* Eu2GeB2O8 (space group Pbcn), (100) surface, ending in O over B, from the bulk band edges: HSE conduction band minimum below the vacuum level 4.79 eV